Crystal  Symmetry  Method  Remark  Result
Al<sub>7</sub>As<sub>6</sub>Sb  I-4m2, tetragonal  PET-OMAD-S (machine-learned potential)  -  volume of the unit cell (Z = 2) 664.0 Å³
Sr<sub>2</sub>AuAs  Fm-3m, cubic  r2SCAN  -  volume of the unit cell (Z = 4) 440.5 Å³; volume per atom 27.53 Å³
W<sub>3</sub>Mo<sub>3</sub>Al<sub>2</sub>  R32, rhombohedral  LDA  -  volume of the unit cell (hexagonal axes) 354.2 Å³; number of formula units Z 3
MgSr2Zn  P4/mmm  r2SCAN  -  volume of the unit cell (4 atoms) 131.6 Å³; volume per atom 32.89 Å³
Cs<sub>2</sub>Sn<sub>2</sub>O<sub>3</sub>  I2<sub>1</sub>3, cubic  r²SCAN+rVV10  -  volume of the unit cell 707.3 Å³; number of formula units Z 4
Po<sub>3</sub>Bi<sub>2</sub>  R-3m, rhombohedral  LDA  -  volume of the unit cell (hexagonal axes) 528.3 Å³; number of formula units Z 3
SbTeI  C2/m, monoclinic  LDA  -  volume of the unit cell (Z = 4) 395.4 Å³
Li<sub>4</sub>NiHgSn<sub>2</sub>  P-4m2, tetragonal  r2SCAN  -  volume of the unit cell (8 atoms) 132.5 Å³; volume per atom 16.56 Å³
AgMg<sub>2</sub>GaTe<sub>4</sub>  I-42m, tetragonal  r2SCAN  -  volume of the unit cell (16 atoms) 515.5 Å³; volume per atom 32.22 Å³
Zn<sub>5</sub>S<sub>4</sub>Se  R3m, rhombohedral  MACE-MPA-0 (machine-learned potential)  -  volume of the unit cell (hexagonal axes) 627.6 Å³; number of formula units Z 3
Ti  Fm-3m  AM05  -  volume of the unit cell (4 atoms) 67.37 Å³; volume per atom 16.84 Å³
VPtS<sub>2</sub>Se<sub>2</sub>  P3m1, trigonal  PBE+D3(BJ)  -  volume of the unit cell (12 atoms) 232.4 Å³; volume per atom 19.37 Å³
CsMo<sub>2</sub>O<sub>6</sub>  Cmmm, orthorhombic  r2SCAN  -  volume of the unit cell 270.9 Å³; number of atoms in the cell 18
Sc<sub>2</sub>Ni<sub>6</sub>Ge  C2/m, monoclinic  r2SCAN  -  volume of the unit cell (18 atoms) 237.5 Å³
Bi5SbSeTe8  Cm  MACE-MPA-0+D3(BJ) (machine-learned potential)  -  volume of the unit cell (30 atoms) 988.1 Å³
K<sub>2</sub>Cu<sub>2</sub>ZrTe<sub>4</sub>  Fmm2, orthorhombic  r²SCAN+rVV10  -  volume of the unit cell (36 atoms) 1040 Å³; volume per atom 28.90 Å³
Sc<sub>2</sub>MnFeO<sub>6</sub>  R3, rhombohedral  PET-OMat-S (machine-learned potential)  not the ground state  volume of the unit cell (hexagonal axes) 337.4 Å³; number of formula units Z 3; volume per atom 11.25 Å³
Rb<sub>3</sub>Ag<sub>2</sub>CrCl<sub>9</sub>  P-3m1, trigonal  r²SCAN+U+rVV10  -  volume of the unit cell 382.0 Å³; number of formula units Z 1; volume per atom 25.47 Å³
galena (PbS)  Fm-3m, cubic  LDA  -  volume of the unit cell (Z = 4) 199.6 Å³; volume per atom 24.95 Å³
Ca2Fe22O33  P1  r²SCAN+U  -  volume of the unit cell (Z = 1) 632.7 Å³
ZrTi4N2  R-3m  r2SCAN  -  volume of the unit cell (hexagonal axes, Z = 3) 292.5 Å³; volume per atom 13.93 Å³
Cs<sub>2</sub>PdSe<sub>2</sub>  Immm, orthorhombic  HSE06  -  volume of the unit cell (10 atoms) 327.9 Å³
La<sub>6</sub>Sb<sub>2</sub>PSe<sub>3</sub>  C2/m, monoclinic  r²SCAN+rVV10  -  volume of the unit cell 726.5 Å³; number of atoms in the cell 24
Ti<sub>3</sub>Pt<sub>5</sub>  Amm2, orthorhombic  r2SCAN  -  volume of the unit cell 244.6 Å³; number of formula units Z 2
BaCdCu<sub>4</sub>O<sub>6</sub>  Pmm2, orthorhombic  PBEsol  -  volume of the unit cell 159.1 Å³; number of atoms in the cell 12
BaSrO2  P4/mmm  HSE06  -  volume of the unit cell (4 atoms) 77.07 Å³
Ti<sub>2</sub>TaNi  P4/mmm, tetragonal  MACE-MPA-0 (machine-learned potential)  doubtful: it relaxed to a cell whose proportions differ from the given one's by over 8%  volume of the unit cell 62.15 Å³; number of formula units Z 1
ZrGeSi<sub>4</sub>N<sub>8</sub>  F-43m, cubic  PET-OMAD-S (machine-learned potential)  -  volume of the unit cell 529.1 Å³; number of atoms in the cell 56; volume per atom 9.448 Å³
Ca<sub>3</sub>SeSiC<sub>2</sub>  Cmmm, orthorhombic  HSE06  -  volume of the unit cell 354.0 Å³; number of atoms in the cell 14; volume per atom 25.29 Å³
ZrCu<sub>2</sub>P<sub>2</sub>  P-3m1, trigonal  r2SCAN  -  volume of the unit cell (5 atoms) 76.90 Å³; volume per atom 15.38 Å³
Ba<sub>2</sub>Ga<sub>2</sub>Se  R-3m, rhombohedral  r²SCAN+rVV10  -  volume of the unit cell (hexagonal axes, Z = 3) 469.5 Å³; volume per atom 31.30 Å³
BaSrZr<sub>2</sub>O<sub>6</sub>  P4/mmm, tetragonal  PBEsol  -  volume of the unit cell 143.7 Å³; number of formula units Z 1